Q: What does HSE06 give for potassium blue bronze (K3Mo10O30)?
A: The T_Debye is 358 K.
Experimentally, K0.30MoO3 (alloy, C2/m) has a Debye temperature of 320 K (calorimetric, low-temperature specific heat).

Q: What does HSE06+D3 give for rock salt potassium bromide?
A: The T_Debye is 182 K.
In the lab, it shows a Debye temperature of 180 K (calorimetric).